First-principles data

Q: What does DFT-r2SCAN give for Li3Sc2AlS6 [C2/m]?
A: The valence-band separation Ev1 − Ev2 is 0.01 eV.